Calculated properties

1. N3TaZn2 in #36, element: N, hole: whole: r²SCAN, with a whole hole N K-edge energy at the first inflection point (full core hole) 397.9 eV, full-core-hole first-peak position in N 1s XAS 400.1 eV, N K-edge XANES first-peak cross section (full core hole) 1.792 Mb, N K-edge XAS energy at maximum intensity, E_max (FCH) 400.1 eV